Mn₂HfWO₈ (010) (space group Cmmm, #65), 7.0 Å film; r2SCAN+rVV10 (remark: not the ground state); total magnetic moment per atom: 0.67 μB per atom